Simulation summary

Task: estimate the r2SCAN+rVV10 result for Tl₂CuCdCl₆ (I4/m, no. 87).
Answer: dNN(Cu–Cl) 2.28 Å, dNN(Cd–Cl) 2.53 Å and dNN(Tl–Cl) 3.27 Å

Task: estimate the r2SCAN result for Zr2Co3Si4 (Cmce).
Answer: E_form -0.72 eV per atom

Q: What does r2SCAN give for SrF₃ (Cmcm, no. 63)?
A: The fractional change in magnetic moment per fractional change in volume is 0.11 and the bulk modulus is 61.0 GPa.

Q: What does r2SCAN give for Ti2CrCo (Fm-3m)?
A: The real part ε1 of the complex permittivity for 633 nm light is -4.0 and the ε2 at 633 nm is 19.